Computed values

| formula | space group | case | theory | remark | result |
|---|---|---|---|---|---|
| C4H9NO2Se | P-1 | at the lattice parameters of C4H9NO2S | r2SCANh | - | calculated E_g^dir 5.143 eV |
| CuRuCaSi2 | F222 | ordered F222 structure | DFT-HSE06 | - | calculated electronic band gap 0.00 eV |
| FrSbBrF3 | P-1 | - | r2SCAN shifted to the HSE06 gap | - | direct absorption onset at α = 1 μm⁻¹ 5.00 eV; calculated excess of the optical onset over the energy gap 0.15 eV; direct absorption onset at α = 10 μm⁻¹ 5.12 eV; absorption coefficient at 589 nm from direct transitions 0.00 per μm; theoretical maximum power conversion efficiency of a 0.5 μm thick solar cell from direct absorption 0.0 % |
| PtCs2C2 | P-3m1 | carbon vacancy (VC) | DD-RSH-CAM | - | trap level E_t − E_v (+/2+) 0.27 eV; trap depth E_c − E_t (+/2+) 2.28 eV; trap level E_t − E_v (0/+) 1.14 eV; trap depth E_c − E_t (0/+) 1.41 eV; trap level E_t − E_v (-/0) 2.50 eV; trap depth E_c − E_t (-/0) 0.05 eV |
| amorphous B46H29C15N10 at 2.484 g/cm³ | - | - | r2SCAN+rVV10 | a learned potential made the glass; the glass is under strong stress | constant-volume specific heat (harmonic approximation, 100 K) 0.137 J g⁻¹ K⁻¹; constant-volume specific heat (harmonic approximation, 150 K) 0.325 J g⁻¹ K⁻¹; constant-volume specific heat (harmonic approximation, 200 K) 0.547 J g⁻¹ K⁻¹; constant-volume specific heat (harmonic approximation, 250 K) 0.778 J g⁻¹ K⁻¹; constant-volume specific heat (harmonic approximation, 300 K) 1.00 J g⁻¹ K⁻¹; constant-volume specific heat (harmonic approximation, 400 K) 1.39 J g⁻¹ K⁻¹ |
| quartz-type GeO2 | - | oxygen vacancy adjacent to a silicon substitutional on germanium (VO–SiGe) | DFT-HSE06 | Si_Ge–v_O(+2) may not be converged | E_bind (isolated defects minus complex) for Fermi level at the host's own trapped hole's level -0.10 eV; E_bind (isolated defects minus complex) for E_F at midgap -0.57 eV |
| In4PdNi2 | R-3m | - | DFT-r2SCAN | - | formation energy per atom -0.18 eV per atom |
| PdNiAgF6 | P4_2nm | - | r2SCAN+U | - | principal EFG component V_zz at the Ag site 17.2 ×10²¹ V/m²; asymmetry parameter η of the Ag EFG tensor 0.18; principal EFG component V_zz at the Ni site -3.74 ×10²¹ V/m²; asymmetry parameter η of the Ni EFG tensor 0.02; Ni quadrupolar coupling constant C_Q (absolute value) 14.7 MHz; highest zero-field quadrupole resonance frequency of the Ni nuclei 7.33 MHz |
| a-(Sn0.71Si0.29)O2 | - | - | r2SCAN+rVV10 | a learned potential made the glass | constant-volume specific heat (harmonic approximation, 500 K) 0.516 J g⁻¹ K⁻¹; constant-volume specific heat (harmonic approximation, 600 K) 0.539 J g⁻¹ K⁻¹ |
| Ir3Zn2Ga2 | R-3m | - | DFT-r2SCAN | - | unscreened Drude plasma energy 5.13 eV; minimum unscreened ħω_p over polarizations 4.52 eV; energy of the lowest plasmon mode 19.20 eV; plasmonic quality factor −ε_1/ε_2 at 633 nm 0.45; fraction of incident sunlight absorbed by an opaque specimen 34 %; luminous transmittance of a 10 nm thick film 27 % |
| CaNaClBr2 | Cmcm | - | DFT-PBEsol | - | transverse acoustic velocity v_T in polycrystalline form 1.613 km/s; θ_D from elastic constants 179.6 K |
| SnCu2SiO6 | Pmm2 | - | HISS | not the ground state | maximum spin magnetic moment on a single atom 0.799 μ_B |
| β-Mn-type Al2Mo3C | - | - | DFT-r2SCAN | - | imaginary part of the interband dielectric function at 3 eV 16; imaginary part of the interband dielectric function at 5 eV 11 |
| BaFe2Se4O12 | P2/c | (001) slab, terminated by O (out of SeO), with half a plane of Ba, Se (out of SeO) and O beneath | r2SCAN+U | - | occupied surface-state energy relative to the VBM 0.59 eV; E_CBM − E_SS (lowest unoccupied surface state) 0.12 eV; directionally averaged tensile surface stress 0.5 N/m |
| Hf4BiAsP2 | P-6m2 | - | DFT-r2SCAN | - | volume per atom 19.9 A^3/atom |
| ZnNa2Ge | Cmcm | - | HSE06 + SOC | - | Seebeck coefficient S_a of the undoped material at 300 K 67 μV K⁻¹; Seebeck coefficient S_a of the undoped material at 600 K 84 μV K⁻¹; Seebeck coefficient S_a of the undoped material at 900 K 91 μV K⁻¹; thermoelectric power of the undoped crystal parallel to the b axis at 300 K -62 μV K⁻¹; thermoelectric power of the undoped crystal parallel to the b axis at 600 K -55 μV K⁻¹; thermoelectric power of the undoped crystal parallel to the b axis at 900 K -31 μV K⁻¹ |